First-principles data

With r2SCAN, we obtain for tetragonal Ca₂Ag₄InGa₃ (P4̄m2) a magnitude of e²qQ/h at the In site of 125 MHz and a frequency of the uppermost In NQR line of 20.8 MHz. With r2SCAN, we obtain for Rh3SnB (R-3m) a magnitude of e²qQ/h at the B site of 0.564 MHz and a frequency of the uppermost B NQR line of 0.282 MHz. With r²SCAN+rVV10, we obtain for rhombohedral NbHSeS (R3m) a magnitude of e²qQ/h at the H site of 0.056 MHz, a frequency of the uppermost H NQR line of 0.042 MHz, a principal EFG component Vzz at the Se site of -3.43 ×10²¹ V/m², a selenium electric field gradient (EFG) asymmetry parameter of 0.00, a principal EFG component Vzz at the S site of -2.26 ×10²¹ V/m² and a sulfur electric field gradient (EFG) asymmetry parameter of 0.00. Calculations on NiV2Te5 (Cmcm) with r²SCAN+rVV10 yield a magnitude of e²qQ/h at the V site of 3.99 MHz and a frequency of the uppermost V NQR line of 0.853 MHz. Calculations on orthorhombic CaMgPtIn (Amm2) with r2SCAN yield a magnitude of e²qQ/h at the In site of 51.5 MHz and a frequency of the uppermost In NQR line of 8.18 MHz. Calculations on L10 MnAl with r2SCAN yield a magnitude of e²qQ/h at the Al site of 2.81 MHz and a frequency of the uppermost Al NQR line of 0.843 MHz. With r2SCAN, we obtain for orthorhombic LaCu₂Au₁₀ (Fmmm) a magnitude of e²qQ/h at the La site of 1.76 MHz, a frequency of the uppermost La NQR line of 0.343 MHz, a principal EFG component Vzz at the Cu site of 3.19 ×10²¹ V/m² and a copper electric field gradient (EFG) asymmetry parameter of 0.34. With r2SCAN, we obtain for Mg2Pd2In (Fdd2) a magnitude of e²qQ/h at the Pd site of 154 MHz, a frequency of the uppermost Pd NQR line of 45.7 MHz, a principal EFG component Vzz at the In site of -9.51 ×10²¹ V/m², an indium electric field gradient (EFG) asymmetry parameter of 0.84, a magnitude of e²qQ/h at the In site of 178 MHz and a frequency of the uppermost In NQR line of 27.8 MHz. With r2SCAN, we obtain for trigonal TiCrAlC (P3̄m1) a magnitude of e²qQ/h at the Cr site of 3.01 MHz, a frequency of the uppermost Cr NQR line of 1.54 MHz, a principal EFG component Vzz at the Al site of -3.84 ×10²¹ V/m², an aluminum electric field gradient (EFG) asymmetry parameter of 0.06, a magnitude of e²qQ/h at the Al site of 13.6 MHz and a frequency of the uppermost Al NQR line of 4.08 MHz. With r2SCAN, we obtain for CaInGa (P63mc) a magnitude of e²qQ/h at the In site of 114 MHz, a frequency of the uppermost In NQR line of 19.0 MHz, a principal EFG component Vzz at the Ga site of 3.03 ×10²¹ V/m², a gallium electric field gradient (EFG) asymmetry parameter of 0.00, a magnitude of e²qQ/h at the Ga site of 12.5 MHz and a frequency of the uppermost Ga NQR line of 6.26 MHz. Calculations on trigonal Mg₂Al₂Se₅ (P3̄m1) with r²SCAN+rVV10 yield a magnitude of e²qQ/h at the Al site of 8.21 MHz and a frequency of the uppermost Al NQR line of 2.46 MHz. Calculations on tetragonal LaMg₂SnGe (I4mm) with r2SCAN yield a magnitude of e²qQ/h at the Mg site of 0.711 MHz, a frequency of the uppermost Mg NQR line of 0.211 MHz, a principal EFG component Vzz at the Sn site of 17.9 ×10²¹ V/m², a tin electric field gradient (EFG) asymmetry parameter of 0.00, a principal EFG component Vzz at the Ge site of 9.89 ×10²¹ V/m² and a germanium electric field gradient (EFG) asymmetry parameter of 0.00. Calculations on TiTaGeC (P-6m2) with r2SCAN yield a magnitude of e²qQ/h at the Ta site of 369 MHz, a frequency of the uppermost Ta NQR line of 79.1 MHz, a principal EFG component Vzz at the C site of 0.14 ×10²¹ V/m² and a carbon electric field gradient (EFG) asymmetry parameter of 0.00. With r2SCAN, we obtain for tetragonal NaSrZn₂F₈ (I4̄) a magnitude of e²qQ/h at the Sr site of 5.71 MHz and a frequency of the uppermost Sr NQR line of 0.951 MHz. Calculations on LaNbNi2Sn2 (Pmn21) with r2SCAN yield a magnitude of e²qQ/h at the Nb site of 29.3 MHz and a frequency of the uppermost Nb NQR line of 4.85 MHz. Calculations on hexagonal La₃Pd₂ZnIn₃ (P6̄2m) with r2SCAN yield a magnitude of e²qQ/h at the Pd site of 248 MHz, a frequency of the uppermost Pd NQR line of 74.3 MHz, a principal EFG component Vzz at the Zn site of -1.68 ×10²¹ V/m², a zinc electric field gradient (EFG) asymmetry parameter of 0.00, a magnitude of e²qQ/h at the Zn site of 4.96 MHz and a frequency of the uppermost Zn NQR line of 1.49 MHz.